Simulation summary

| compound | space group | case | method | remark | result |
|---|---|---|---|---|---|
| AgMn2Cl6 | P-31m | - | HSE06 | - | theoretical electronic band gap 0.00 eV |
| amorphous Si<sub>0.62</sub>Ca<sub>0.26</sub>B<sub>0.12</sub>O<sub>0.55</sub>N<sub>0.76</sub> | - | - | r2SCAN with HSE06's shift | a learned potential made the glass | theoretical optical gap E<sub>opt</sub> from Tauc extrapolation 4.916 eV; index of refraction (n) for 633 nm light 1.839 |
| Ta<sub>4</sub>Cu<sub>2</sub>O<sub>11</sub>(111) slab | C222<sub>1</sub> | - | r2SCAN+U | - | specific surface energy 1.19 J/m^2 |
| BeGeAs<sub>2</sub> | I-42d | - | DD-r2SCANH with spin-orbit coupling | - | theoretical electronic band gap 1.19 eV |
| Gd3AlC | Pm-3m | -1.2% biaxial strain in the (001) plane | HSE06 | - | theoretical electronic band gap 0.00 eV |
| MnTh<sub>3</sub>Si<sub>5</sub> | P6/mmm | - | r²SCAN | - | bulk elastic modulus 112 GPa |
| BeTlKBr<sub>4</sub> | P2<sub>1</sub>/m | - | r2SCAN+rVV10 | - | convex hull distance ΔE<sub>hull</sub> 0.0 meV atom⁻¹; cohesive energy E<sub>c</sub> 3.24 eV atom⁻¹; D<sub>calc</sub> 4.59 g cm⁻³; formation energy per atom including spin-orbit coupling -1.340 eV atom⁻¹ |
| ScTiTa2C4 | P2/m | - | r²SCAN | metallic, and in good metals electrons carry most of the heat | Pugh's ratio B/G 1.28; longitudinal sound velocity v<sub>L</sub> 7.67 km s⁻¹; S-wave velocity V<sub>S</sub> 4.74 km s⁻¹; average acoustic velocity 5.23 km s⁻¹; Debye temp. 697 K; amorphous limit of the lattice thermal conductivity 1.9 W/(m·K) |
| IrTa<sub>2</sub>Hf<sub>2</sub> | I4/mmm | - | r²SCAN | - | theoretical electronic band gap 0.00 eV |
| vanadium dioxyfluoride | P2<sub>1</sub>2<sub>1</sub>2<sub>1</sub> | - | r²SCAN | - | D<sub>calc</sub> 3.15 g cm⁻³ |
| PaCeRb<sub>2</sub>Te<sub>4</sub> | P2/m | - | HSE06 | - | theoretical spin-resolved band gap (one channel) 2.25 eV |
| beta-hafnium oxide phosphate | - | T/K = 300 | r²SCAN | - | median mean free path (MFP) of heat-conducting phonons 41 nm; median group velocity v<sub>g</sub> of the heat carriers 3.0 km s⁻¹; median τ<sub>ph</sub> (heat carriers) 11 ps |